AgAlAs2K2 in Ibam; r2SCAN+rVV10; energy above the convex hull: 6 meV/atom; cohesive energy: 3.06 eV/atom; density: 4.07 g/cm3
Fe4Gd3O12Y in Pm; r2SCAN+U; energy above the convex hull: 1 meV/atom; density: 7.06 g/cm3
Cs2F6MnRb in I4/m; r2SCAN+U; energy above the convex hull: 0.0 meV/atom; density: 4.40 g/cm3
C32H34 in P-1; r2SCAN+rVV10; energy above the convex hull: 123 meV/atom; cohesive energy: 4.98 eV/atom; density: 1.28 g/cm3
AgAs2NbO8 in P-3m1; r2SCAN; energy above the convex hull: 74 meV/atom; cohesive energy: 4.72 eV/atom; density: 4.76 g/cm3
BiLa3O14Pb4 in C2; r2SCAN; energy above the convex hull: 0.0 meV/atom; cohesive energy: 4.99 eV/atom; density: 8.36 g/cm3; formation energy per atom including spin-orbit coupling: -1.961 eV/atom
ClF5Rb2Tc in I4mm; r2SCAN; energy above the convex hull: 40 meV/atom; cohesive energy: 4.13 eV/atom; density: 3.72 g/cm3
Br2Ce2I3 in C2/m; r2SCAN+U; energy above the convex hull: 14 meV/atom; density: 5.17 g/cm3
C10H22Cl6Ga2Se2 in P-1; r2SCAN+rVV10; energy above the convex hull: 22 meV/atom; cohesive energy: 3.93 eV/atom; density: 2.11 g/cm3
Cs2CaMnF6 in Fm-3m; r2SCAN+U; energy above the convex hull: 0.0 meV/atom; density: 4.56 g/cm3
RbMgScSe3 in P21/m; r2SCAN+rVV10; energy above the convex hull: 47 meV/atom; cohesive energy: 4.18 eV/atom; density: 3.82 g/cm3
C8H13NO2 in P21; r2SCAN+rVV10; energy above the convex hull: 119 meV/atom; cohesive energy: 4.56 eV/atom; density: 1.30 g/cm3
BrCl4RbV in C2/m; r2SCAN+U+rVV10; energy above the convex hull: 108 meV/atom; density: 2.56 g/cm3
F4LiV in P2/c; r2SCAN+U; energy above the convex hull: 9 meV/atom; density: 3.47 g/cm3
CaIn2O4 (calcium indate) in Cmcm; r2SCAN; energy above the convex hull: 14 meV/atom; cohesive energy: 4.86 eV/atom; density: 6.26 g/cm3
MnTiO3 (manganese titanate) in C2/m; r2SCAN+U; energy above the convex hull: 78 meV/atom; density: 4.27 g/cm3 [lab value: MnTiO3 (pyrophanite, R-3): density = 4.605 g/cm³ (X-ray density)]